Simulation summary

Compound & Space group & Theory & Harmonic mean of the directional hole effective masses [m_0] \\
\hline
FrAu2CuS2 & C2/m & r²SCAN & 0.549 \\